r²SCAN+rVV10 gives Ti17La12.4Hf6O64.6 glass (remark: a learned potential made the glass) a density of 5.868 g/cm³, a Young's modulus of 106.157 GPa, a mean coordination of the cations of 6.431, a mean bond length of 2.213 Å and a formation energy of -3.587 eV/atom.

r2SCAN gives CmCoH6 (R-3m) a mean electron effective mass of 0.55 electron masses.

r2SCAN gives Ge on La's site next to a vacancy of La in hexagonal La2O3 (P-3m1) (remark: the host may rearrange around Ge_La–v_La(-4); Ge_La–v_La(-4) may not be converged; Ge_La–v_La can rearrange into a lower defect) a transition level above valence band (-2/-4) of 3.05 eV.

r²SCAN+D3(BJ) predicts that TiPt2S3Se3 (P3m1) (-4.5% biaxial strain in the (0001) plane, other dimensions held) has a lowest optical phonon at the zone centre (negative if imaginary) of 24.65 cm⁻¹.

r2SCAN predicts that LiTiIrAl (F-43m) has a formation energy of -0.8 eV per atom.

r²SCAN+rVV10 with HSE06 band edges predicts that AlP(100) [F-43m] on top of Ga2AsP(001) [P-4m2] [zincblende (100)], fit 4 (remark: not checked against measurements) has a valence offset (film less substrate) of -1.03 eV and a conduction offset (film less substrate) of -0.52 eV.

r2SCAN gives Ca2CuRuO6 (P21/c) (T/K = 300) a frequency below which heat is carried (50%) of 81 cm-1 and a frequency below which heat is carried (90%) of 202 cm-1.

r2SCAN gives a dilute Co solute in Mg2NiRh5B2 (P4/mbm) (remark: it replaces Ni; with a chemical potential of -0.33 eV for the replaced atom) a heat of solution from its element of -0.61 eV.

r2SCAN predicts that w-boron nitride (+2.4% [1-100] uniaxial strain, lateral dimensions fixed) has an energy relative to the unstrained cell of 9.491 meV/atom and a uniaxial stress, positive in tension of 21.74 GPa.

RPA+ on HSE06's orbitals gives Co migration by the interstitial mechanism in Y3Al5O12 (garnet, charge +3, unpaired electrons: 4) (remark: this method missed its lab check) a migration barrier (in all three dimensions) of 1.06 eV.

r²SCAN + SOC predicts that VFe6Si (P4/mmm) has a magnetic anisotropy constant of -0.25 MJ/m³, a magnetic anisotropy energy of -0.021 meV per magnetic atom and a spin magnetisation of 1.49 T.

r2SCAN predicts that BaSr3Zn2 (C2/m) has a cohesive energy of 1.84 eV/atom and a density of 3.45 g/cm³.

PBEsol gives monoclinic AgCNS ((100) in-plane biaxial strain of -1%) (remark: doubtful: it relaxed to a cell whose proportions differ from the given one's by over 8%) a hole mass (harmonic mean over directions) of 1.080 m_e, an energy relative to the unstrained cell of 0.054 meV/atom and a mean in-plane stress, positive in tension of -0.067 GPa.

r2SCAN predicts that KNa2P3O9 (P-1) has an electronic permittivity of 2.30, an ionic permittivity of 3.65, a refractive index of 1.52, a birefringence of 0.026, a reflectance below the gap of 0.042 and an electronic polarisability of 14.3 Å³ per formula unit.

r2SCAN gives PbZn7O8 (P3m1) a volume of 13 Å³ per atom.

HSE06 gives CuInSe2(110) [I-42d] on top of SiGe(110) [F-43m] (remark: not checked against measurements) a valence offset (film less substrate) of -0.64 eV and a conduction offset (film less substrate) of -0.93 eV.